Within r²SCAN, Ba2Li3Ge [R-3m] (remark: doubtful: it relaxed to a cell whose proportions differ from the given one's by over 8%) is found to have an elastic stiffness c33 of 19.43 GPa, an elastic stiffness c44 of 2.22 GPa, a Poisson's ratio ν_H in the Hill approximation of 0.371, a longitudinal acoustic velocity (polycrystalline average) of 2.656 km s⁻¹, a polycrystalline transverse sound velocity of 1.203 km s⁻¹ and an elastic-constant Debye temperature T_D of 130.2 K.
CsYS2 [P63/mmc] was studied in GGA-PBEsol, where its elastic stiffness c33 equals 90.46 GPa, its elastic stiffness c44 equals 25.64 GPa, its Poisson's ratio ν_H in the Hill approximation equals 0.253, its longitudinal acoustic velocity (polycrystalline average) equals 4.372 km s⁻¹, its polycrystalline transverse sound velocity equals 2.514 km s⁻¹ and its elastic-constant Debye temperature T_D equals 274.2 K.
Within r2SCAN+D4, periclase (magnesium oxide) is found to have an elastic stiffness c33 of 319 GPa, an elastic stiffness c44 of 158 GPa and an elastic stiffness c66 of 158 GPa. When it is measured, the C44 is 156 GPa (300 K).
RhAs3 [Im-3] was studied in BLYP, where its elastic stiffness c33 equals 188 GPa, its elastic stiffness c44 equals 63.2 GPa and its elastic stiffness c66 equals 63.2 GPa.
Within optB86b-vdW, crednerite CuMnO2 is found to have an elastic stiffness c33 of 370 GPa, an elastic stiffness c44 of 28.1 GPa and an elastic stiffness c66 of 39.5 GPa.
Within GGA-PBEsol, alpha-AgGaO2 [R-3m] is found to have an elastic stiffness c33 of 438.4 GPa, an elastic stiffness c44 of 16.31 GPa and a Poisson's ratio ν_H in the Hill approximation of 0.357.
Within GGA-PBEsol, MoGeSi [P4/nmm] is found to have an elastic stiffness c33 of 414.4 GPa, an elastic stiffness c44 of 141.9 GPa, a Poisson's ratio ν_H in the Hill approximation of 0.203, a longitudinal acoustic velocity (polycrystalline average) of 7.116 km s⁻¹, a polycrystalline transverse sound velocity of 4.344 km s⁻¹ and an elastic-constant Debye temperature T_D of 581.9 K.
Au2AlInO4 [R-3m] (at the lattice parameters of Au2AlGaO4) was studied in GGA-PBEsol, where its elastic stiffness c33 equals 604.7 GPa, its elastic stiffness c44 equals 6.50 GPa and its Poisson's ratio ν_H in the Hill approximation equals 0.424.
Within GGA-PBEsol, Ti6CN2 [P42/mnm] is found to have an elastic stiffness c33 of 435.6 GPa, an elastic stiffness c44 of 133.1 GPa, a Poisson's ratio ν_H in the Hill approximation of 0.245, a longitudinal acoustic velocity (polycrystalline average) of 8.860 km s⁻¹, a polycrystalline transverse sound velocity of 5.147 km s⁻¹ and an elastic-constant Debye temperature T_D of 736.8 K.
Within GGA-PBEsol, HfCo2B2 [I4/mmm] is found to have an elastic stiffness c33 of 439.1 GPa, an elastic stiffness c44 of 204.1 GPa, a ħω_p (directional average) of 5.730 eV, an in-plane Drude plasma frequency of 4.712 eV, a c-axis Drude plasma frequency of 7.355 eV and a directionally averaged resistivity–mean free path product of 9.301 10⁻¹⁶ Ω m².
Ta4AlC3 MAX phase was studied in LDA, where its elastic stiffness c33 equals 403 GPa, its elastic stiffness c44 equals 191 GPa and its elastic stiffness c66 equals 159 GPa.
Within r2SCAN+D4, spinel cadmium chromium selenide is found to have an elastic stiffness c33 of 99.2 GPa, an elastic stiffness c44 of 37.6 GPa and an elastic stiffness c66 of 37.6 GPa.
BaCdCu2Zn [I-4m2] was studied in GGA-PBEsol (remark: doubtful: it relaxed to a cell whose proportions differ from the given one's by over 8%), where its elastic stiffness c33 equals 75.23 GPa, its elastic stiffness c44 equals 24.28 GPa, its Poisson's ratio ν_H in the Hill approximation equals 0.373, its longitudinal acoustic velocity (polycrystalline average) equals 3.296 km s⁻¹, its polycrystalline transverse sound velocity equals 1.483 km s⁻¹ and its elastic-constant Debye temperature T_D equals 180.9 K.
Mo2TiS3Se3 [P3m1] was studied in rVV10, where its elastic stiffness c33 equals 49.77 GPa, its elastic stiffness c44 equals 16.19 GPa and its Poisson's ratio ν_H in the Hill approximation equals 0.240.
Within LDA, tetragonal silicon disulfide is found to have an elastic stiffness c33 of 54.52 GPa, an elastic stiffness c44 of 37.79 GPa, a Poisson's ratio ν_H in the Hill approximation of 0.233, a longitudinal acoustic velocity (polycrystalline average) of 4.841 km s⁻¹, a polycrystalline transverse sound velocity of 2.857 km s⁻¹ and an elastic-constant Debye temperature T_D of 342.9 K.
NbRuCu [P63/mmc] was studied in GGA-PBEsol, where its elastic stiffness c33 equals 483.7 GPa, its elastic stiffness c44 equals 47.72 GPa, its ħω_p (directional average) equals 3.529 eV, its in-plane Drude plasma frequency equals 3.405 eV, its c-axis Drude plasma frequency equals 3.764 eV and its directionally averaged resistivity–mean free path product equals 13.83 10⁻¹⁶ Ω m².
Within OFR2, cadmium antimonide [Pbca] is found to have an elastic stiffness c33 of 75.7 GPa, an elastic stiffness c44 of 14.3 GPa and an elastic stiffness c66 of 23.3 GPa.
RaAs2O6 [P-31m] was studied in GGA-PBEsol, where its elastic stiffness c33 equals 159.2 GPa, its elastic stiffness c44 equals 40.66 GPa, its Poisson's ratio ν_H in the Hill approximation equals 0.294, its longitudinal acoustic velocity (polycrystalline average) equals 5.463 km s⁻¹, its polycrystalline transverse sound velocity equals 2.950 km s⁻¹ and its elastic-constant Debye temperature T_D equals 406.1 K.
Within r²SCAN, titanium oxyfluoride [P4/mmm] (remark: doubtful: two programs disagree under PBEsol) is found to have an elastic stiffness c33 of 535.7 GPa.
BaRh2O6 [P-31m] was studied in GGA-PBEsol, where its elastic stiffness c33 equals 92.70 GPa, its elastic stiffness c44 equals 30.03 GPa, its Poisson's ratio ν_H in the Hill approximation equals 0.339, its longitudinal acoustic velocity (polycrystalline average) equals 4.950 km s⁻¹, its polycrystalline transverse sound velocity equals 2.442 km s⁻¹ and its elastic-constant Debye temperature T_D equals 335.3 K.
CsCl-type nitinol was studied in r2SCAN+rVV10, where its elastic stiffness c33 equals 208 GPa, its elastic stiffness c44 equals 48.9 GPa and its elastic stiffness c66 equals 48.9 GPa. As measured, TiNi (Pm-3m) has a C44 of 40 GPa (B2).
KCdCl2Br [P4/mmm] was studied in GGA-PBEsol, where its elastic stiffness c33 equals 58.98 GPa, its elastic stiffness c44 equals 8.84 GPa, its Poisson's ratio ν_H in the Hill approximation equals 0.325, its longitudinal acoustic velocity (polycrystalline average) equals 3.837 km s⁻¹, its polycrystalline transverse sound velocity equals 1.952 km s⁻¹ and its elastic-constant Debye temperature T_D equals 212.0 K.
Within PBE+D3, LuMnO3 [P63cm] is found to have an elastic stiffness c33 of 341 GPa, an elastic stiffness c44 of 94.7 GPa and an elastic stiffness c66 of 54.3 GPa.
Hf3ZrSn2C2 [P3m1] was studied in GGA-PBEsol, where its elastic stiffness c33 equals 265.4 GPa, its elastic stiffness c44 equals 107.9 GPa, its Poisson's ratio ν_H in the Hill approximation equals 0.232, its longitudinal acoustic velocity (polycrystalline average) equals 5.043 km s⁻¹, its polycrystalline transverse sound velocity equals 2.981 km s⁻¹ and its elastic-constant Debye temperature T_D equals 381.5 K.
half-Heusler TiCoSb [F-43m] was studied in r2SCAN+rVV10, where its elastic stiffness c33 equals 297 GPa, its elastic stiffness c44 equals 77.1 GPa and its elastic stiffness c66 equals 77.1 GPa.
Within r2SCAN0, chromium germanium carbide MAX phase [P63/mmc] is found to have an elastic stiffness c33 of 298 GPa, an elastic stiffness c44 of 114 GPa and an elastic stiffness c66 of 86.8 GPa.
Within HSE, α-copper indium diselenide is found to have an elastic stiffness c33 of 77.9 GPa, an elastic stiffness c44 of 33.6 GPa and an elastic stiffness c66 of 32.7 GPa.
Within GGA-PBEsol, CoAuSn4 [R-3m] is found to have an elastic stiffness c33 of 115.0 GPa, an elastic stiffness c44 of 29.77 GPa, a Poisson's ratio ν_H in the Hill approximation of 0.370, a longitudinal acoustic velocity (polycrystalline average) of 3.663 km s⁻¹, a polycrystalline transverse sound velocity of 1.663 km s⁻¹ and an elastic-constant Debye temperature T_D of 199.8 K.
Within r²SCAN, hexagonal magnesium diboride is found to have an elastic stiffness c33 of 284 GPa, an elastic stiffness c44 of 76.6 GPa and an elastic stiffness c66 of 199 GPa.
Within HSE, BaCaGa [P4/nmm] is found to have an elastic stiffness c33 of 30.62 GPa, an elastic stiffness c44 of 7.34 GPa, a Poisson's ratio ν_H in the Hill approximation of 0.266, a longitudinal acoustic velocity (polycrystalline average) of 3.049 km s⁻¹, a polycrystalline transverse sound velocity of 1.722 km s⁻¹ and an elastic-constant Debye temperature T_D of 171.4 K.
Within HSE, Pd5AgSi [P4/mmm] is found to have an elastic stiffness c33 of 209.3 GPa, an elastic stiffness c44 of 42.76 GPa, a Poisson's ratio ν_H in the Hill approximation of 0.362, a longitudinal acoustic velocity (polycrystalline average) of 4.593 km s⁻¹, a polycrystalline transverse sound velocity of 2.134 km s⁻¹ and an elastic-constant Debye temperature T_D of 287.4 K.